[r²SCAN] Ni3Pt7 in C2/m, No. 12: volume of the conventional unit cell (Z = 2) = 282.0 Å³, volume per atom = 14.10 Å³
[r2SCAN+SOC] Ta8MnMo in P-1, No. 2: unit cell volume (Z = 1) = 170.4 Å³, volume per atom = 17.04 Å³